Calculated properties

Calculations on dibarium magnesium disilicate (P-421m, #113) with r2SCAN+U, scaled to measurement yield an energy of Mn²⁺'s emission from r2SCAN+U of 2.28 eV.
With r2SCAN+U, scaled to measurement, we obtain for Zn4TiGe2SiN8 (P1, #1) an energy of Mn²⁺'s emission from r2SCAN+U of 2.17 eV.
Calculations on Cd3(CO3)(SeO3)(OH)2 (Pnma, #62) with r2SCAN+U, scaled to measurement yield an energy of Mn²⁺'s emission from r2SCAN+U of 1.83 eV.
Calculations on Mg2Ga2S5 (P-3m1) with r2SCAN+U, scaled to measurement yield an energy of Mn²⁺'s emission from r2SCAN+U of 1.62 eV.
With r2SCAN+U, scaled to measurement, we obtain for calcium-ferrite-type CaGa2O4 (Pnma, #62) an energy of Mn²⁺'s emission from r2SCAN+U of 2.23 eV.
Calculations on NaSr(BF4)(SO4) (Pmmn) with r2SCAN+U, scaled to measurement (remark: relaxed in a mixed state, so perhaps too high) yield an energy of Mn²⁺'s emission from r2SCAN+U of 2.50 eV.